[optPBE-vdW] Li2PtAl in F-43m: volume of the unit cell = 222.9 Å³, number of atoms in the cell = 16, volume per atom = 13.93 Å³
[SevenNet-l3i5+D3(BJ) (machine-learned potential)] monoclinic titanium orthosilicate (TiSiO4) in No. 3: volume of the unit cell = 275.3 Å³, number of formula units Z = 3